Computed values

| Compound | Symmetry | Method | Result |
|---|---|---|---|
| monoclinic Sc6As5Te | C2/m, no. 12 | r2SCAN meta-GGA | plasma frequency 3.17 eV; rms Fermi velocity 6.44 ×10⁵ m/s; resistivity times mean free path 32.0 ×10⁻¹⁶ Ω m²; lowest plasma frequency 3.11 eV; highest plasma frequency 3.25 eV; resistivity times mean free path along best axis 30.3 ×10⁻¹⁶ Ω m² |
| tetragonal CrNi9Sn2 | P4/mmm, no. 123 | r2SCAN meta-GGA | plasma frequency 2.25 eV; rms Fermi velocity 1.91 ×10⁵ m/s; resistivity times mean free path 22.0 ×10⁻¹⁶ Ω m²; lowest plasma frequency 2.02 eV; highest plasma frequency 2.35 eV; resistivity times mean free path along best axis 20.0 ×10⁻¹⁶ Ω m² |
| tetragonal BaLa2Mn2O7 | I4/mmm, no. 139 | r²SCAN+U | plasma frequency 2.23 eV; rms Fermi velocity 5.63 ×10⁵ m/s; resistivity times mean free path 57.8 ×10⁻¹⁶ Ω m²; lowest plasma frequency 0.27 eV; highest plasma frequency 2.73 eV; resistivity times mean free path along best axis 38.9 ×10⁻¹⁶ Ω m² |
| hexagonal Mg2Zr3Pd3 | P6_3/mcm, no. 193 | r2SCAN meta-GGA | plasma frequency 2.79 eV; rms Fermi velocity 2.26 ×10⁵ m/s; resistivity times mean free path 15.9 ×10⁻¹⁶ Ω m²; lowest plasma frequency 2.51 eV; highest plasma frequency 3.29 eV; resistivity times mean free path along best axis 12.0 ×10⁻¹⁶ Ω m² |
| CaGa2Ge2 | P-3m1 | r2SCAN meta-GGA | plasma frequency 2.69 eV; rms Fermi velocity 6.44 ×10⁵ m/s; resistivity times mean free path 46.9 ×10⁻¹⁶ Ω m²; lowest plasma frequency 2.05 eV; highest plasma frequency 2.96 eV; resistivity times mean free path along best axis 40.2 ×10⁻¹⁶ Ω m² |
| cubic Mg10Ir19B16 | I-43m, no. 217 | r2SCAN meta-GGA | plasma frequency 2.05 eV; rms Fermi velocity 2.79 ×10⁵ m/s; resistivity times mean free path 35.4 ×10⁻¹⁶ Ω m² |
| tetragonal SrNi4Ga8 | I4/mmm, no. 139 | r2SCAN meta-GGA | plasma frequency 4.14 eV; rms Fermi velocity 5.52 ×10⁵ m/s; resistivity times mean free path 17.4 ×10⁻¹⁶ Ω m²; lowest plasma frequency 3.36 eV; highest plasma frequency 4.48 eV; resistivity times mean free path along best axis 15.3 ×10⁻¹⁶ Ω m² |
| orthorhombic CoTaSe4 | Pmn2_1, no. 31 | r²SCAN+rVV10 | plasma frequency 0.49 eV; rms Fermi velocity 1.52 ×10⁵ m/s; resistivity times mean free path 351 ×10⁻¹⁶ Ω m²; lowest plasma frequency 0.18 eV; highest plasma frequency 0.75 eV; resistivity times mean free path along best axis 161 ×10⁻¹⁶ Ω m² |